According to r2SCAN, NaBa3Sc2InAs2O5 (I-4m2) has a G of 49 GPa and a Young's modulus of 120 GPa.
At the r2SCAN+rVV10 level, C10H8Cl2HgN2S2 (C2/c) shows a G of 4.1 GPa, a Young's modulus of 11.1 GPa, a Poisson ratio (ν) of 0.34, a ρ_calc of 2.40 g/cc, a bulk modulus of elasticity of 11.1 GPa and an elastic anisotropy index Aᵁ of 7.0.
According to r2SCAN+U, BiCoIrO6 (P4_2nm) has a G of 74.6 GPa, a Young's modulus of 195 GPa, a Poisson ratio (ν) of 0.31, a ρ_calc of 8.72 g/cc, a bulk modulus of elasticity of 162 GPa and an elastic anisotropy index Aᵁ of 2.0.
At the r2SCAN level, Al4HfNi2Y (Amm2) shows a G of 79.4 GPa, a Young's modulus of 196 GPa, a Poisson ratio (ν) of 0.23, a ρ_calc of 6.26 g/cc, a bulk modulus of elasticity of 121 GPa and an elastic anisotropy index Aᵁ of 0.49.
According to r2SCAN, Ag2AuMg8 (C2/m) has a G of 24.2 GPa, a ρ_calc of 4.58 g/cc, a bulk modulus of elasticity of 49.9 GPa and a ratio of bulk to shear moduli (K/G) of 2.13.
According to r2SCAN+rVV10, AsCuS2 (Pnma) has a G of 30.8 GPa, a Young's modulus of 75.5 GPa, a Poisson ratio (ν) of 0.23, a ρ_calc of 4.45 g/cc, a bulk modulus of elasticity of 44.0 GPa and an elastic anisotropy index Aᵁ of 0.57.
At the r2SCAN level, Ag2Au2In (C2/m) shows a G of 23 GPa and a Young's modulus of 66 GPa.
At the r2SCAN+U level, YTiF6 (P-1) shows a G of 14 GPa and a Young's modulus of 25 GPa.
At the r2SCAN level, Au3Rh2Zr3 (P-62m) shows a G of 60.8 GPa, a Young's modulus of 161 GPa, a Poisson ratio (ν) of 0.33, a ρ_calc of 12.1 g/cc, a bulk modulus of elasticity of 155 GPa and an elastic anisotropy index Aᵁ of 0.06.
At the r2SCAN level, Ga3Pd4SnSr2 (P-4m2) shows a G of 23.5 GPa, a Young's modulus of 64.7 GPa, a Poisson ratio (ν) of 0.37, a ρ_calc of 7.44 g/cc, a bulk modulus of elasticity of 85.2 GPa and an elastic anisotropy index Aᵁ of 0.65.
At the r2SCAN level, TiCoGe (P-62m) shows a G of 85.8 GPa, a Young's modulus of 220 GPa, a Poisson ratio (ν) of 0.28, a ρ_calc of 7.27 g/cc, a bulk modulus of elasticity of 168 GPa and an elastic anisotropy index Aᵁ of 0.42.
At the r2SCAN level, Ga2Sc (Imma) shows a G of 56 GPa and a Young's modulus of 139 GPa.